Simulation summary

## In4Te3 (space group Pnnm, No. 58)
r²SCAN and r²SCAN+rVV10 results
highest polar LO phonon frequency: 205 cm-1

## Tm6ReO12 (space group R-3)
HSE06 results
remark: 4f moments left out
max abs(m) in Re atomic spheres: 0.47 Bohr magnetons

## Mg2GaVN4 (space group Pmn21)
HSE06 results
calculated minimum direct band gap: 3.74 eV
calculated Eg^SOC: 3.62 eV

## Y2MgRu3 (space group P63/mmc)
r2SCAN results
modulus of rigidity (G): 24.2 GPa
elastic modulus: 68.2 GPa
Poisson's ratio σ: 0.41
mass per unit volume: 7.49 g cm⁻³
hydrostatic bulk modulus: 122 GPa
universal anisotropic index: 2.5

## Ti2WSi2 (space group P4/mbm, No. 127)
r2SCAN results
calculated band gap: 0.00 eV

## K3Hg2PtO6 (space group C2/m)
r2SCAN results
calculated Eg (insulating spin channel): 1.66 eV

## Ta4Nb (space group I4/m)
r2SCAN results
TCR at room temperature: 0.35 % per K
volume resistivity at 77 K: 3.7 μΩ·cm
300 K resistivity of a 8 nm line along the most conductive of the three axes: 22 μΩ·cm
current-weighted electron mean free path at room temperature: 2.7 nm
τ_Drude (300 K): 4.1 fs
κel at room temperature from the Wiedemann–Franz relation: 37 W m⁻¹ K⁻¹

## β-Zn2V2O7, Ge-for-vanadium substitution (Ge_V)
the study of a defect (r²SCAN, against HSE06's band edges, with one trapped carrier's self-interaction removed) results
ΔHf of the defect at EF = E_VBM + Eg/2 in its most favorable growth limit: 0.80 eV
formation energy of the defect on its preferred site (Fermi level at midgap, most favourable chemical potentials): 0.80 eV

## hexagonal Ti (10-10)/monoclinic ZrO2 (110) interface
r²SCAN+rVV10 results
remark: this method failed a lab check: work of separation
interfacial work of separation: 2.77 J/m²

## PbUO4 (space group Pbcm), holes
r²SCAN+SOC results
900 K Seebeck coefficient when doped to 1e+18 carriers per cubic centimeter: 635 uV/K
900 K Seebeck coefficient when doped to 1e+19 carriers per cubic centimeter: 439 uV/K
900 K Seebeck coefficient when doped to 1e+20 carriers per cubic centimeter: 245 uV/K
900 K Seebeck coefficient when doped to 1e+21 carriers per cubic centimeter: 79 uV/K

## InGa2AlSb4 (space group P-42m, No. 111), -1% (001) biaxial strain
CAM-B3LYP results
volume per atom: 30.0 Å³ per atom

## sinoite (Si2N2O), interstitial H atom paired with an O vacancy (H_i–V_O)
HSE06 results
remark: the host may rearrange around v_O–H_i(-3); at or just beyond a band edge in HSE06
triple acceptor level (−2/−3) above Ev: 6.90 eV
triple acceptor level (−2/−3) below Ec: -0.29 eV

## C20H19Br (space group Pc, No. 7)
r²SCAN+SOC results
spin-splitting energy ΔE (VB): 5 meV
spin-orbit-induced spin splitting in the conduction band: 0.00 meV

## Sc4SnC2Sb (space group P-6m2, No. 187)
r2SCAN results
DOS(EF): 0.40 per eV per atom

## K6Tl2Sb3 (space group C2/c)
r²SCAN+rVV10 results
formation energy relative to the convex hull: 0.0 meV per atom
crystal binding energy relative to isolated atoms: 2.21 eV atom⁻¹
mass per unit volume: 4.17 g cm⁻³
SOC-corrected formation energy: -0.520 eV atom⁻¹

## Sr2MnZnO2Te2 (space group Cm, No. 8)
r2SCAN results
net magnetization: 0.00 μ_B/atom

## WMo5Al2 (space group P-4m2)
r2SCAN results
Mo–Mo nearest-neighbor distance: 2.47 angstrom
NN W–Mo separation: 2.49 angstrom
NN Mo–Al separation: 2.76 angstrom

## Gd2S3-type Y2O3 (space group Pnma), Zr on Y's site, site 4c at 0.26 0.25 0.95
r²SCAN with HSE06 band edges results
remark: further charges may be stable
no. of unpaired electrons for defect charge +1: 0.00
no. of unpaired electrons for defect charge 0: 1

## EuPt2As2 (space group P4/nmm, No. 129)
r2SCAN results
NN Pt–As separation: 2.46 angstrom
NN Eu–As separation: 3.31 angstrom

## CuV2S4 (space group Fd-3m)
PBE+D3 results
volume per atom: 16.3 Å³ per atom

## Rh2AsBi(010) surface (space group P21/c, No. 14), 9.8 Å slab
PBEsol results
surface energy: 1.01 J/m²

## KPu2Cl6 (space group P-31m, No. 162)
r²SCAN+U results
magnitude of the spin contribution to the plutonium magnetic moment in the presence of SOC: 4.96 Bohr magnetons
net spin moment μS from a spin-orbit calculation: 10.72 μB per formula unit

## Sc2TeS (space group P63/mmc), (11-20) surface, 9.5 Å film
PBEsol results
density of states within about 0.4 eV of the Fermi energy: 0.609 states/eV per atom

## Sc2AgAl9 (space group P4/mmm, No. 123)
r2SCAN results
NN Ag–Al separation: 2.84 angstrom
Al–Al nearest-neighbor distance: 2.84 angstrom
NN Sc–Al separation: 2.88 angstrom